When Ag2AuO6Pd3 [P2/m, #10] is calculated with DFT-r2SCAN (remark: without LO-TO splitting), the top zone-centre optical mode is 605 cm^-1.